At the r2SCAN+rVV10 level, monoclinic CsPbTaO4 [P2_1/m] shows a calculated lowest direct energy gap with spin–orbit effects of 3.54 eV.
At the r²SCAN level, MgSnF6 [P312] shows a calculated lowest direct energy gap with spin–orbit effects of 6.23 eV.
At the r2SCAN+rVV10 level, trigonal Li4AgI5 [P3m1] shows a calculated lowest direct energy gap with spin–orbit effects of 2.64 eV.
At the r2SCAN+rVV10 level, hexagonal RbCuTe [P-6m2] shows a calculated lowest direct energy gap with spin–orbit effects of 0.90 eV.
According to r2SCAN+rVV10, orthorhombic TlBa2YS5 [Cmc2_1] has a calculated lowest direct energy gap with spin–orbit effects of 1.09 eV.
At the r2SCAN+rVV10 level, LaAuS2 [P21/m] shows a calculated lowest direct energy gap with spin–orbit effects of 1.41 eV.
According to r2SCAN+rVV10, LiCaI3 [P21/m] has a calculated lowest direct energy gap with spin–orbit effects of 3.83 eV.
According to r2SCAN+rVV10, monoclinic Rb4Re6S13 [C2/c] has a calculated lowest direct energy gap with spin–orbit effects of 1.59 eV.
At the r2SCAN+rVV10 level, trigonal LaH2I [P-3m1] shows a calculated lowest direct energy gap with spin–orbit effects of 2.94 eV.
According to r²SCAN, Y2Cu2O2TeSe [P4mm] has a calculated lowest direct energy gap with spin–orbit effects of 1.43 eV.